Simulation summary

formula, space group, functional, result
HfNb3O8, No. 71, r2SCAN+rVV10, unit-cell volume (48 atoms) 574.1 Å³
LiInSi, F-43m, GGA-PBEsol, unit-cell volume 238.0 Å³; number of atoms in the cell 12
BiMg, No. 187, DFT-LDA, unit-cell volume 53.01 Å³; number of atoms in the cell 2
ZnIrNiZr, No. 119, r²SCAN, unit-cell volume (8 atoms) 118.9 Å³
CdSb-type ZnSb, -, LAK, unit-cell volume 423.7 Å³; number of formula units Z 8
GaBP2, No. 156, MS-PBEl, unit-cell volume (4 atoms) 63.07 Å³
Ga2In2P3As, No. 25, MACE-MPA-0 (machine-learned potential), unit-cell volume 195.4 Å³; number of formula units Z 1
Ti2MoGa, P4/mmm, PET-OMAD-S (machine-learned potential), unit-cell volume (Z = 1) 61.20 Å³
NiAs-type IrSn, P63/mmc, r²SCAN, unit-cell volume (Z = 2) 77.64 Å³
Ag5V4, No. 139, GGA-PBE, unit-cell volume 291.6 Å³; number of atoms in the cell 18
wurtzite ZnSe, No. 186, r²SCAN, unit-cell volume 91.02 Å³; number of atoms in the cell 4; volume per atom 22.76 Å³
K3Al2GaSb3H3, Cm, MACE-MPA-0+D3(BJ) (machine-learned potential), unit-cell volume 597.9 Å³; number of atoms in the cell 24
AlGaB2As4, No. 1, HSE, unit-cell volume 289.3 Å³; number of formula units Z 2
PtIr7, No. 42, GGA-PBEsol, unit-cell volume 456.4 Å³; number of atoms in the cell 32
Ca2LaIr, Cmcm, GGA-PBEsol, unit-cell volume (16 atoms) 481.3 Å³
ZrBaO2Cl2, No. 99, GGA-PBEsol, unit-cell volume 112.1 Å³; number of formula units Z 1
Co2Ge, No. 62, r²SCAN, unit-cell volume 136.1 Å³; number of formula units Z 4
Sc4AlN5, R-3m, GGA-PBE, unit-cell volume (hexagonal axes) 327.6 Å³; number of formula units Z 3
BeLiAs, No. 129, PET-OMat-S (machine-learned potential), unit-cell volume (6 atoms) 86.88 Å³
Pd2Sc5As, No. 140, r²SCAN, unit-cell volume 639.0 Å³; number of formula units Z 4
fluorite-type BaCl2, -, PET-MAD-S 1.6 (machine-learned potential), unit-cell volume (12 atoms) 395.4 Å³
AlNb2C, No. 8, GGA-PBEsol, unit-cell volume (8 atoms) 114.5 Å³
CrV3Ba2As4, No. 132, r²SCAN, unit-cell volume 447.4 Å³; number of formula units Z 2
Sc3PTe2, No. 12, r²SCAN, unit-cell volume (Z = 4) 555.6 Å³
Al3Ga2P3As2, No. 160, GGA-PBEsol, unit-cell volume (hexagonal axes) 638.4 Å³; number of formula units Z 3
KNaLiVSe4, I-4, GGA-PBEsol, unit-cell volume 425.5 Å³; number of formula units Z 2
Na2Sb3Te6, C2/m, r2SCAN+rVV10, unit-cell volume (22 atoms) 715.2 Å³
InFe2KO5, No. 15, r2SCAN+U, unit-cell volume (Z = 4) 480.6 Å³; volume per atom 13.35 Å³
AgThPO, No. 129, GGA-PBEsol, unit-cell volume (8 atoms) 134.1 Å³
Y3Co, Cmcm, MACE-MPA-0 (machine-learned potential), unit-cell volume 417.5 Å³; number of formula units Z 4
Al2ZnTi, No. 123, revTPSS, unit-cell volume (4 atoms) 59.60 Å³; volume per atom 14.90 Å³
Cu4Ba3Si4, No. 12, r²SCAN, unit-cell volume (Z = 2) 490.8 Å³